Within HSE06, the potassium lithium bismuth fluoride KLiBiF₆ (space group P3̄1c) is found to have a max abs(m) in Bi atomic spheres of 0.15 μB and a max abs(m) in F atomic spheres of 0.12 μB.
Sr₂Cu₃O₄I₂ (space group I4/mmm) was studied in HSE06, where its max abs(m) in Cu atomic spheres equals 0.73 μB.